{"compound": "tetragonal Cs₅AuSOSe", "space_group": "P4mm", "method": "HSE06", "remark": "doubtful: it includes the strain energy of another functional's geometry", "mixing enthalpy with respect to P4/mmm Cs₅AuO₂Se and P4/mmm Cs₅AuS₂Se [meV per atom]": -5.029}